First-principles data

Q: What does r2SCAN give for CdSSe4Zn4 [Imm2]?
A: The volume of the conventional unit cell is 463.6 Å³ and the number of formula units Z is 2.

Task: estimate the PBEsol result for CoFe3Mg2Sc6 [I4mm].
Answer: volume of the conventional unit cell (24 atoms) 415.8 Å³

Q: What does HSE06 give for HgPb3STe3 [R3m]?
A: The volume of the conventional unit cell (hexagonal axes) is 738.5 Å³, the number of atoms in the cell is 24 and the volume per atom is 30.77 Å³.

Q: What does rev-vdW-DF2 give for Li2ZrP2 [P-3m1]?
A: The volume of the conventional unit cell (Z = 1) is 84.05 Å³.

Task: estimate the PBEsol result for Al4As5Sc [I-4].
Answer: volume of the conventional unit cell 476.4 Å³, number of atoms in the cell 20 and volume per atom 23.82 Å³

Q: What does PBEsol give for MgO6Ti3 [R-3]?
A: The volume of the conventional unit cell (hexagonal axes) is 318.9 Å³ and the number of formula units Z is 3.

Task: estimate the PET-OMAD-S (machine-learned potential) result for Ca2Cl5Rb [Immm].
Answer: volume of the conventional unit cell 420.8 Å³ and number of formula units Z 2

Q: What does PBEsol give for HgRb2Se4Si [I-42m]?
A: The volume of the conventional unit cell is 457.1 Å³, the number of formula units Z is 2 and the volume per atom is 28.57 Å³.

Q: What does LDA give for CdMg2O4Zn [Pm]?
A: The volume of the conventional unit cell (8 atoms) is 100.5 Å³.

Q: What does r2SCAN give for scheelite-type potassium perruthenate?
A: The volume of the conventional unit cell is 402.0 Å³ and the number of formula units Z is 4.

Q: What does r2SCAN+U give for ZnCoSi2O6 [C2/c]?
A: The volume of the conventional unit cell is 441.2 Å³ and the number of formula units Z is 4.

Task: estimate the r2SCAN result for Al3C2N [P-6m2].
Answer: volume of the conventional unit cell 203.0 Å³, number of atoms in the cell 18 and volume per atom 11.28 Å³